Computed values

At the r²SCAN+rVV10 level, monoclinic gallium telluride in C2/m, no. 12 (at T = 600 K) shows a heat-carrier mean free path (median) of 31 nm, a v_median of heat-carrying phonons of 1.6 km/s and a median τ of heat-carrying phonons of 18 ps.

At the r²SCAN+rVV10 level, a Fm-3m Ni(100)/Fd-3m Ge(100) stack (remark: this method failed a lab check: work of separation) shows an ideal work of separation (W_sep) of 2.94 J/m^2.

At the r²SCAN+rVV10 with HSE06 band edges level, Li on Mg's site in MgCdTe2 in P-4m2 (in the growth that favours it most) (remark: further charges may be stable) shows a formation energy E_f of the defect with charge +1 for a Fermi level at the top of the valence band of 1.16 eV, a formation energy E_f of the defect with charge 0 for a Fermi level at the top of the valence band of 1.00 eV and a formation energy E_f of the defect with charge -1 for a Fermi level at the top of the valence band of 1.41 eV.

According to DFT (r2SCAN), GaRu5Sc2B2 in P4/mbm, no. 127 has a N_3d(EF) of Sc in states/(eV·Sc atom) of 0.38, a N_4d(EF) of Ru in states/(eV·Ru atom) of 1.16, a N_4s(EF) of Ga in states/(eV·Ga atom) of 0.013, a N_4p(EF) of Ga in states/(eV·Ga atom) of 0.24 and a N_2p(EF) of B in states/(eV·B atom) of 0.19.